Calculated properties

We ran r²SCAN on barium nickel platinum antimonide (Ba₂NiPt₃Sb₄) in P4̄m2 and found that its density is 9.77 g/cm3.
We ran r2SCAN+rVV10 on tin vanadium selenide (SnVSe₄) in C2/m and found that its density is 5.78 g/cm3.
We ran r2SCAN+U on CrVO4 in C2/m and found that its density is 4.08 g/cm3 and its energy above the convex hull of competing phases is 31 meV per atom.
We ran r²SCAN on zirconium iron silicide (ZrFe₃Si₂) in P6/mmm and found that its density is 6.44 g/cm3, its energy above the convex hull of competing phases is 4 meV per atom, its atomization energy per atom is 5.32 eV atom⁻¹ and its Fermi-level density of states is 0.44 per eV per atom.
When SnZnAg₂Se₂S₂ in C2 is calculated with r2SCAN+rVV10, the density is 5.34 g/cm3, the energy above the convex hull of competing phases is 24 meV per atom and the atomization energy per atom is 3.31 eV atom⁻¹.
When rubidium silver rhodium bromide (Rb₂AgRhBr₆) in P3̄m1 is calculated with r2SCAN+rVV10, the density is 4.67 g/cm3, the energy above the convex hull of competing phases is 19 meV per atom and the atomization energy per atom is 3.07 eV atom⁻¹.
We ran r²SCAN on ScCuCa₂O₃Se in P4/nmm and found that its density is 4.35 g/cm3.
We ran r2SCAN+rVV10 on potassium mercury telluride (K₅Hg₂Te₅) in C2/m and found that its density is 4.61 g/cm3, its energy above the convex hull of competing phases is 100 meV per atom, its atomization energy per atom is 2.36 eV atom⁻¹ and its Fermi-level density of states is 0.30 per eV per atom.
When rubidium aluminum indium chloride (RbAlIn₂Cl₆) in R3 is calculated with GGA-PBEsol, the density is 3.098 g/cm3, the mean nearest-neighbor separation is 2.562 Å, the lattice constant a is 7.511 Å, the unit-cell edge length c is 18.26 Å and the average of the 6 shortest interatomic distances from the Al site is 2.336 Å.
We ran r2SCAN+rVV10 on lanthanum thorium hafnium oxide (La₂ThHfO₇) in Cmcm and found that its density is 8.06 g/cm3, its energy above the convex hull of competing phases is 60 meV per atom and its atomization energy per atom is 7.67 eV atom⁻¹.
We ran r²SCAN on AlCo₄Fe₄MnTi₃Si₃ in R3m and found that its density is 7.01 g/cm3, its energy above the convex hull of competing phases is 16 meV per atom, its atomization energy per atom is 5.05 eV atom⁻¹ and its Fermi-level density of states is 0.28 per eV per atom.
When Dy₃Sb₂Se in Immm is calculated with r2SCAN+rVV10, the density is 8.23 g/cm3, the energy above the convex hull of competing phases is -1 meV per atom and the Fermi-level density of states is 0.27 per eV per atom.